We ran PBEsol on PtGe3Ni2Si3 (space group Amm2, No. 38) and found that its unit-cell volume is 264.0 Å³ and its number of atoms in the cell is 18.

We ran HISS on Hg3ZnSeTe3 (space group Pmm2, No. 25) and found that its unit cell volume is 251.5 Å³ and its number of formula units Z is 1.

When ordered Si0.5Ge0.5O2 (space group Cmmm, No. 65) is calculated with SevenNet-0 (machine-learned potential), the cell volume (12 atoms) is 106.4 Å³.

When YAg3O4 (space group Pm-3n, No. 223) is calculated with r2SCAN, the cell volume (Z = 2) is 218.4 Å³ and the volume per atom is 13.65 Å³.

When Mg6HgS7 (space group R-3m, No. 166) is calculated with PBE, the volume of the unit cell (hexagonal axes, 42 atoms) is 773.7 Å³.

We ran LDA on Al2Te3 (space group R-3m) and found that its volume of the conventional unit cell (hexagonal axes, Z = 3) is 390.8 Å³ and its volume per atom is 26.05 Å³.

When LiMoO3 (space group P-1, No. 2) is calculated with r2SCAN, the conventional cell volume (Z = 2) is 105.9 Å³ and the volume per atom is 10.59 Å³.

We ran r2SCAN+rVV10 on CuPI5 (space group P-1, No. 2) and found that its conventional cell volume is 516.6 Å³ and its number of formula units Z is 2.

We ran r2SCAN+rVV10 on AgGaP2S6 (space group C2, No. 5) and found that its unit cell volume is 411.0 Å³, its number of formula units Z is 2 and its volume per atom is 20.55 Å³.

When CsMg2I5 (space group C2, No. 5) is calculated with r2SCAN, the unit cell volume is 732.1 Å³, the number of atoms in the cell is 16 and the volume per atom is 45.76 Å³.

We ran r2SCAN on Cd9O2S7 (space group P-4m2, No. 115) and found that its unit cell volume (36 atoms) is 824.0 Å³.

We ran r2SCAN on half-Heusler lanthanum platinum bismuthide (space group F-43m, No. 216) and found that its cell volume is 333.5 Å³, its number of formula units Z is 4 and its volume per atom is 27.80 Å³.